Simulation summary

[HSE06] stannite-type copper zinc silicon sulfide, Fe_Zn: transition level above valence band (0/-1) = 2.21 eV, transition level below conduction band (0/-1) = 0.33 eV
[HSE06] tetragonal Ti4RuPd (P4/mmm, #123): lowest optical phonon at the zone centre (negative if imaginary) = 105.7 cm⁻¹
[PBEsol] monoclinic Na2AlNiO4 (P2/m, #10) (remark: not the ground state): largest spin moment on one atom = 0.763 μB
[self-consistent phonons (a learned potential corrected by r2SCAN+rVV10, on DFT's structure as the potential relaxed it when warm)] orthorhombic nitryl fluoride (NO2F) (Cmcm, #63), temperature: 77: static frequency of the softest mode that doubles the cell at 77 K by SCPH in a potential corrected to r2SCAN = 24 cm⁻¹, anharmonicity σ, with zero-point motion, at 77 K by SCPH in a potential corrected to r2SCAN = 0.26, volume at 77 K by SCPH in a potential corrected to r2SCAN = 13.31 Å³ per atom, vibrational free energy at 77 K by SCPH in a potential corrected to r2SCAN = 95.9 meV per atom
[r2SCAN shifted to the HSE06 gap] monoclinic Rb3PuF6 (C2, #5): refractive index at long wavelengths = 1.44, electronic permittivity = 2.08, refractive index at 589 nm = 1.45, birefringence at long wavelengths = 0.009, birefringence at 589 nm = 0.010, Abbe number = 69
[r2SCAN+U] rhombohedral KNi(CO3)2 (R-3, #148): net moment = 0.10 μB/atom
[r²SCAN] trigonal Mg3AgZn8 (P3m1, #156): states at the Fermi level = 0.25 per eV per atom
[r²SCAN] hexagonal Nb4C2SbAs (P-6m2, #187): permittivity at 633 nm (ε1) = -2.3, permittivity at 633 nm (ε2) = 21
[PBEsol] orthorhombic CdZr3 (Fmmm, #69): density of states within about 0.4 eV of the Fermi level = 0.936 states/eV per atom, shear modulus (Hill average) = 46.31 GPa, Young's modulus (Hill average) = 120.7 GPa, Poisson's ratio (Hill average) = 0.303, longitudinal speed of sound in a polycrystal = 4.654 km/s, transverse speed of sound in a polycrystal = 2.473 km/s
[PET-OMat-S (machine-learned potential)] rhombohedral Be3Zn2S3Se2 (R3m, #160): lowest optical phonon at the zone centre (negative if imaginary) = 46.07 cm⁻¹
[r²SCAN] orthorhombic Ca3In2P4 (Pnnm, #58): rms displacement at 298 K (P, a) = 0.106 Å, rms displacement at 298 K (P, b) = 0.087 Å, rms displacement at 298 K (P, c) = 0.083 Å
[r²SCAN] Ce2Ir3Ge5 (Ibam): sizes of spin moments (with spin-orbit coupling, Ce) = 0.82 μB
[r²SCAN] tetragonal Ti2FeIr2AuAl2 (P-4m2, #115): field gradient Vzz (Al) = -0.49 ×10²¹ V/m², field gradient's asymmetry (Al) = 0.11, quadrupole coupling size (Al) = 1.75 MHz, highest NQR line (Al) = 0.523 MHz
[r2SCAN+rVV10] trigonal LiTlOsCl6 (P-31c, #163): distance to the next valence band of its spin = 0.43 eV
[PBEsol] orthorhombic Ba4TiRuO8 (Cmmm, #65), lattice parameters set to Sr4TiRuO8 values: density of states within about 0.4 eV of the Fermi level = 0.268 states/eV per atom, spin polarisation near the Fermi level = -82.86 %, largest spin moment on one atom = 1.279 μB
[r2SCAN+rVV10] orthorhombic BaYCuSe3 (Cmcm, #63): mean Bader charge (Ba) = 1.45 e, mean Bader charge (Y) = 1.94 e, mean Bader charge (Cu) = 0.29 e, mean Bader charge (Se) = -1.23 e